First-principles data

Ca<sub>2</sub>ScPt<sub>7</sub>P<sub>3</sub> in I-4m2, No. 119 by r²SCAN+SOC -> unit cell volume (26 atoms) 441.7 Å³
MnCu<sub>2</sub>S<sub>3</sub>O<sub>9</sub> in P-1, No. 2 by PBE+U -> unit cell volume (30 atoms) 462.0 Å³
NbPtS<sub>2</sub>Te<sub>2</sub> in P2/m, No. 10 by rev-vdW-DF2 -> unit cell volume 132.9 Å³, number of formula units Z 1
Ti(CO<sub>3</sub>)<sub>2</sub> (titanium(IV) carbonate) in Pa-3, No. 205 by DFT (r2SCAN) -> unit cell volume (Z = 4) 425.9 Å³
L10 iron platinum in P4/mmm, No. 123 by CHGNet 0.3.0 (machine-learned potential) (remark: doubtful: it relaxed to a cell whose proportions differ from the given one's by over 8%) -> unit cell volume (Z = 1) 27.90 Å³
Au<sub>3</sub>C in R-3m, No. 166 by MS-B86bl -> unit cell volume (hexagonal axes, Z = 3) 228.2 Å³
Zr<sub>8</sub>Pt<sub>2</sub>CuNi in I4/mmm, No. 139 by hybrid DFT (HSE06) -> unit cell volume 468.4 Å³, number of atoms in the cell 24, volume per atom 19.52 Å³
YFeGe<sub>2</sub>O<sub>7</sub> in P2<sub>1</sub>/c, No. 14 by r²SCAN+U -> unit cell volume (Z = 4) 533.7 Å³, volume per atom 12.13 Å³
InGaAlSb3 in Cc by DFT (LDA) -> unit cell volume (24 atoms) 715.5 Å³, volume per atom 29.81 Å³
H<sub>2</sub>TeO<sub>4</sub> (metatelluric acid) in P2<sub>1</sub>/c, No. 14 by r²SCAN+D4 -> unit cell volume (14 atoms) 135.2 Å³
ordered Si<sub>0.25</sub>Ge<sub>0.75</sub>O<sub>2</sub> in Pmmm, No. 47 by RPBE -> unit cell volume 114.8 Å³, number of atoms in the cell 12
Al<sub>2</sub>AsBi in R3m, No. 160 by DFT-PBE -> unit cell volume (hexagonal axes) 337.3 Å³, number of atoms in the cell 12